Calculated properties

Within MS1, ZnPb3STeSe2 (Amm2) is found to have a cell volume of 481.2 Å³ and a number of atoms in the cell of 16. Within r2SCAN, Ce2PuN4 (Pbam) is found to have a cell volume (14 atoms) of 212.4 Å³. NiCo2DyB2 (Cmmm) was studied in r2SCAN, where its cell volume (Z = 2) equals 129.6 Å³. Pd4YCa3 (Im-3m) was studied in r2SCAN, where its cell volume (Z = 2) equals 340.8 Å³ and its volume per atom equals 21.30 Å³.